Computed values

Calculations on C10H12N2O8S2 (space group #2) (-1% biaxial strain in the (001) plane) with HSE06+D3 yield a longest H–X distance (X = first-shell neighbor) of 1.081 angstrom.